Computed values

Compound	Space group	Case	Method	Calculated min. direct gap [eV]	Strain energy E$_s$ [meV/atom]	σ (uniaxial, tension positive) [GPa]
Ag$_2$CdGeSe$_3$Te	No. 8	+0.5% uniaxial strain along [100]	DFT-HSE06	0.742	0.092	0.231